Calculated properties

NbNi2Sn2Y (R3m) by r2SCAN -> formation energy -0.56 eV per atom
AuNiSn (I4/mmm) by MACE-MPA-0 (machine-learned potential) -> formation energy -0.12 eV per atom
alpha-SSn by r2SCAN -> formation energy -0.49 eV per atom [experiment: formation enthalpy -100.42 kJ/mol, or -0.52039 eV/atom (298 K)]
CaFeN2Yb (C2/m) by r2SCAN -> formation energy -0.98 eV per atom
CuGaPd2 (I4/mmm) by r2SCAN -> formation energy -0.49 eV per atom
ordered GaAs0.8Sb0.2 (I-4m2) by MACE-MPA-0 (machine-learned potential) -> formation energy -0.30 eV per atom
Pb5SrTe6 (C2/m) by r²SCAN+rVV10+SOC -> formation energy -0.66 eV per atom
Ta3TiC2Si2 (P3m1) by RPA@r²SCAN -> formation energy -0.64 eV per atom
Ru2PdSi2 (P4/mbm) by rMS-RPBEl (remark: doubtful: it includes the strain energy of another functional's geometry) -> formation energy -0.50 eV per atom
Cl3O6Sb5 (R-3) by HSE06 -> formation energy -1.11 eV per atom
C4Hf3Mo (Pmmm) by HSE06 (remark: doubtful: it includes the strain energy of another functional's geometry) -> formation energy -0.74 eV per atom
ZnTa2O6 (P42/mnm) by r²SCAN+D3(BJ) (remark: doubtful: it includes the strain energy of another functional's geometry) -> formation energy -2.80 eV per atom
O5SiSr3 (P4/ncc) by MACE-MPA-0 (machine-learned potential) -> formation energy -3.10 eV per atom
Al2O3 (P21/c) by r2SCAN -> formation energy -3.20 eV per atom [experiment: Al2O3 (α, R-3c): formation enthalpy -1675.7 kJ/mol, or -3.4735 eV/atom]
CoFe3Ni (Cmcm) by SOGGA -> formation energy 0.04 eV per atom
Y2RhAuIn4 (Amm2) by r2SCAN -> formation energy -0.70 eV per atom